DFT results

FeMn2Si (space group I4/mmm) / r2SCAN / plasma energy ħω_p: 3.89 eV / r.m.s. Fermi speed: 4.12 ×10⁵ m/s / interconnect figure of merit ρλ: 14.2 ×10⁻¹⁶ Ω m² / lowest plasma frequency ωp: 2.29 eV / maximum Drude plasma frequency: 4.48 eV / electrical resistivity times electron mean free path (ρ·λ) for transport along the best axis: 10.9 ×10⁻¹⁶ Ω m²
Zn4BeTe5 (space group I-4) / HSE06 / calculated bandgap: 2.75 eV